Q: What does SOGGA give for Mo1 Ni2 [C2/c, #15]?
A: The unit-cell volume (Z = 4) is 142.0 Å³.

Q: What does PET-OMat-S (machine-learned potential) give for Cd5S3Te2 [Imm2]?
A: The unit cell volume is 596.4 Å³ and the number of formula units Z is 2.

Q: What does r2SCAN+rVV10 give for La1 O4 Rb1 Ti1 [P4/nmm, #129]?
A: The unit cell volume (Z = 2) is 204.7 Å³ and the volume per atom is 14.62 Å³.

Task: estimate the r2SCAN result for Al2 Pt3 Sc1 [P6_3/mmc, #194].
Answer: volume of the unit cell 191.3 Å³ and number of atoms in the cell 12